Computed values

MgTiCu$_4$ (F-43m); optPBE-vdW; cell volume V (Z = 4) 339.1 Å³; volume per atom 14.13 Å³
Ti$_2$ZnN (P6$_3$/mmc); MACE-MPA-0 (machine-learned potential); unit cell volume 107.4 Å³; number of atoms in the cell 8
ZnHgI$_4$ (P-4m2); vdW-DF2; conventional cell volume 251.5 Å³; number of formula units Z 1; volume per atom 41.91 Å³
CaIn$_2$SrCl$_6$ (R3); AM05; unit cell volume (hexagonal axes) 960.7 Å³; number of atoms in the cell 30; volume per atom 32.02 Å³
tetragonal CaO$_2$; r2SCAN+rVV10; unit cell volume (Z = 2) 70.65 Å³
Pd3Cu2 (R-3m); HSE06; unit-cell volume (hexagonal axes, Z = 3) 208.2 Å³
CaAl$_2$C$_2$ (P-3m1); PBEsol; unit-cell volume 64.27 Å³; number of atoms in the cell 5
AcOF (R-3m); r²SCAN; unit cell volume (hexagonal axes, Z = 6) 319.7 Å³